## triclinic ordered Hf₀.₅Ti₀.₅O₂ (P1̄, no. 2), substitutional Cl impurity at the O site (Cl_{O}), site multiplicity 2, Wyckoff letter i, coordinates 0.22, 0.08, 0.88
r2SCAN with HSE06 band edges results
remark: further charges may be stable
(0/+) CTL above the VBM: 3.99 eV

## monoclinic Sc₂(SeO₃)₂(SeO₄) (P2₁/c, no. 14), substitutional Cl impurity at the O site (Cl_{O}), crystallographic site 4e, x/a = 0.23, y/b = 0.53, z/c = 0.48
HSE06 hybrid DFT results
(0/+) CTL above the VBM: 2.67 eV
(0/+) CTL below the CBM: 2.99 eV
(−/0) CTL above the VBM: 3.51 eV
(−/0) CTL below the CBM: 2.15 eV